At the DFT-r2SCAN level, Ir1 Rh1 Sr2 in Amm2 shows a unscreened plasma energy of free electrons of 3.23 eV, a least unscreened plasma energy over polarisations of 2.61 eV, a lowest plasmon of 8.82 eV, a sunlight absorbed by an opaque piece of 57 % and a width of hyperbolic range of 0.00 eV.

At the DFT-HSE06 level, Lu2ZnC in P63/mmc (on the lattice of Sc2ZnC) shows a density of states within about 0.2 eV of the Fermi level of 0.461 states/eV per atom.

At the DFT-r2SCAN level, Cu2 La3 in Fmmm shows a density of states within about 0.4 eV of the Fermi level of 1.054 states/eV per atom.

According to DFT-r2SCAN, Sr3IrO6 in R-3 (at 600 K) has a lattice thermal conductivity of 2.9 W/(m K), an isotopically pure lattice thermal conductivity of 2.9 W/(m K), a lattice thermal conductivity in 100 nm grains of 2.1 W/(m K), a lattice thermal diffusivity of 1.2 mm²/s, an isochoric heat capacity of 2.46 MJ/(m³ K) and a heat capacity weighted anharmonic linewidth percent of frequency of 4.3.